Simulation summary

| Compound | Symmetry | Method | Mean 4f hybridization function Δ(E) between E_F − 3 eV and E_F [meV] |
|---|---|---|---|
| Ce3Ga2B12 | Cmmm, orthorhombic | DFT (PBEsol) | 92 |